First-principles data

When CsIO$_3$ (space group Pmn2$_1$) (temperature: 300) is calculated with Boltzmann equation in r²SCAN, the Tr(κ$_L$)/3 (r2SCAN, T = 300 K) is 0.93 W/(m·K), the worst-direction phonon thermal conductivity k$_{ph}$ at room temperature (Boltzmann transport, r2SCAN) is 0.84 W/(m·K), the lattice thermal conductivity anisotropy ratio κ$_{max}$/κ$_{min}$ at room temperature (BTE, r2SCAN) is 1.18, the r2SCAN BTE mode-averaged phonon linewidth normalized by frequency at room temperature is 5.70 % and the fraction of the phonon thermal conductivity carried by interband tunneling at room temperature (r2SCAN BTE) is 15.00 %.

When CuTh$_2$P$_3$O$_{12}$ (space group C2/c) is calculated with DFT (r2SCAN), the r.m.s. amplitude of vibration of copper parallel to the a axis at 298 K is 0.127 Å, the rms displacement of Cu along the b axis at 298 K is 0.114 Å, the root mean square atomic displacement (Cu, ∥ c, 298 K) is 0.151 Å, the r.m.s. amplitude of vibration of thorium parallel to the a axis at 298 K is 0.076 Å, the rms displacement of Th along the b axis at 298 K is 0.066 Å and the root mean square atomic displacement (Th, ∥ c, 298 K) is 0.072 Å.

We ran DFT (r2SCAN) on In$_2$PdHf$_6$ (space group P-62m) and found that its ρλ figure of merit along the worst transport axis is 59.3 ×10⁻¹⁶ Ω m².

When electron carriers in CuYCaTe$_3$ (space group P2$_1$/m) is calculated with HSE06 + spin-orbit coupling, the Seebeck coefficient (1e+18 cm⁻³ doping, 300 K) is -454 μV K⁻¹, the Seebeck coefficient (1e+19 cm⁻³ doping, 300 K) is -256 μV K⁻¹ and the Seebeck coefficient (1e+20 cm⁻³ doping, 300 K) is -73 μV K⁻¹.